First-principles data

- tetragonal Al7CaIr2 in I4/mmm, tetragonal: DFT-PBEsol DOS within ~0.2 eV of E_F 0.491 states/eV per atom, Voigt–Reuss–Hill shear modulus 50.83 GPa, modulus of elasticity (Hill average) 130.2 GPa, stiffness matrix element C11 179.5 GPa, stiffness matrix element C12 51.12 GPa, stiffness matrix element C13 69.97 GPa
- cubic Br6Rb2Ta in Fm-3m, cubic, on the lattice of Cs2TaBr6: WC DOS within ~0.2 eV of E_F 0.965 states/eV per atom, Voigt–Reuss–Hill shear modulus 6.08 GPa, modulus of elasticity (Hill average) 15.16 GPa, stiffness matrix element C11 15.71 GPa, stiffness matrix element C12 7.08 GPa, stiffness matrix element C44 7.65 GPa
- rhombohedral AgCo3TaTi in R3m, rhombohedral, on the lattice of TiTaCo3Cu: DFT-r2SCAN DOS within ~0.2 eV of E_F 1.082 states/eV per atom
- tetragonal CaIr2Zr in P4/mmm, tetragonal, -4.5% biaxial strain in the (001) plane: DFT-r2SCAN (remark: doubtful) DOS within ~0.2 eV of E_F 0.334 states/eV per atom, mean Fermi speed 7.756 10⁵ m/s
- orthorhombic USi2 (uranium disilicide) in Cmmm, orthorhombic: DFT-r2SCAN DOS within ~0.2 eV of E_F 0.802 states/eV per atom
- tetragonal Cu2GaMg in P4/mmm, tetragonal: AM05 DOS within ~0.2 eV of E_F 0.268 states/eV per atom, mean Fermi speed 10.78 10⁵ m/s
- tetragonal Rh2TaZn(100) surface in I4/mmm, tetragonal, 10.2 Å film: DFT-HSE06 DOS within ~0.2 eV of E_F 0.521 states/eV per atom
- NbMo6 in Fmmm: DFT-HSE06 DOS within ~0.2 eV of E_F 0.419 states/eV per atom